cubic antiperovskite La3AlN
functional: r²SCAN
ρ: 5.73 g cm⁻³
decomposition energy (negative if stable): -65 meV per atom
cohesive energy: 4.92 eV atom⁻¹
DOS at EF: 0.46 per eV per atom

yttrium aluminum carbide (Y2Al2C3) (R-3m, rhombohedral)
functional: r2SCAN+D3
ρ: 4.61 g cm⁻³
decomposition energy (negative if stable): -22 meV per atom
DOS at EF: 0.046 per eV per atom

AlInAs2 on GaInAs2 at +0% strain, cation first
functional: HSE06 with PBE spin-orbit shift and PBE potential alignment
remark: positive if it keeps its carrier in the second material
valence band edge offset: 0.229 eV
offset between the conduction band minima: 0.579 eV

CdCl2 (R-3m), sheet, 3 layers
functional: PBEsol+D3(BJ)
cleavage energy: 0.39 J m⁻²

TiSnS3Te (P3m1, trigonal)
functional: PBE+D3(BJ)
unit-cell edge length a: 3.606 Å
c-axis lattice parameter: 11.96 Å
ρ: 4.812 g cm⁻³
average nearest-neighbor distance: 2.550 Å
minimum distance from Sn to its nearest neighbors: 2.565 Å
maximum distance from Sn to its first-shell neighbors: 2.570 Å

bismuth copper mercury sulfide (BiCuHgS3) (Pc, monoclinic)
functional: r2SCAN+rVV10
formation energy from the elements: -0.28 eV atom⁻¹

alpha-GeTe (R3m, rhombohedral)
functional: r²SCAN
electron effective mass m*: 0.19 m_0

rubidium gold bromide (RbAuBr2) (R-3m, rhombohedral)
functional: r2SCAN+rVV10
V/N: 32.0 Å³/atom